Simulation summary

Q: What does DFT-PBEsol give for AlCaSr2 (P4mm, no. 99)?
A: The unit-cell volume is 150.8 Å³ and the number of atoms in the cell is 4.

Q: What does MACE-MPA-0 (machine-learned potential) give for Sc3MgO (Pm-3m, no. 221)?
A: The unit cell volume is 92.26 Å³ and the number of atoms in the cell is 5.